We ran r2SCAN shifted to the HSE06 gap on Ag2PdF4 (space group P2_1/c) and found that its refractive index in the long-wavelength limit is 1.91, its electronic contribution to the dielectric constant is 3.65, its index of refraction n for 589 nm light is 1.98, its Δn(λ → ∞) is 0.126, its birefringence (λ = 589 nm) is 0.154 and its Abbe's number is 16.